DFT results

HSE06+SOC run on MgZn2P2 (P-3m1), holes finished: highest power factor over relaxation time (300 K) = 13 ×10¹⁰ W/(m K² s), highest power factor over relaxation time (600 K) = 31 ×10¹⁰ W/(m K² s), highest power factor over relaxation time (900 K) = 55 ×10¹⁰ W/(m K² s)
r²SCAN+SOC run on BaCdSbF (P4/nmm), holes (remark: The undoped crystal's own electrons and holes change the coefficient by 10 μV/K or more up to 10¹⁹ per cm³ at 600 K and up to 10¹⁹ at 900 K, and the second set's often at heavier doping and lower temperature too. Those values, of which some even have their sign reversed, hang on the gap, and on giving electrons and holes the same relaxation time. r2SCAN usually makes a gap too narrow. HSE06 gives these bands a gap of 0.65 eV) finished: highest power factor over relaxation time (300 K) = 5.3 ×10¹⁰ W/(m K² s), highest power factor over relaxation time (600 K) = 16 ×10¹⁰ W/(m K² s), highest power factor over relaxation time (900 K) = 31 ×10¹⁰ W/(m K² s)
r²SCAN+SOC run on YAuO2 (R-3m), electrons finished: highest power factor over relaxation time (300 K) = 11 ×10¹⁰ W/(m K² s), highest power factor over relaxation time (600 K) = 29 ×10¹⁰ W/(m K² s), highest power factor over relaxation time (900 K) = 52 ×10¹⁰ W/(m K² s)
r²SCAN+SOC run on Ba5ZrN4F2 (Amm2), holes (remark: The undoped crystal's own electrons and holes change the coefficient by 10 μV/K or more up to 10¹⁸ per cm³ at 900 K, and the second set's often at heavier doping and lower temperature too. Those values hang on the gap, and on giving electrons and holes the same relaxation time. r2SCAN usually makes a gap too narrow. HSE06 gives these bands a gap of 1.81 eV) finished: highest power factor over relaxation time (300 K) = 8.9 ×10¹⁰ W/(m K² s), highest power factor over relaxation time (600 K) = 23 ×10¹⁰ W/(m K² s), highest power factor over relaxation time (900 K) = 31 ×10¹⁰ W/(m K² s)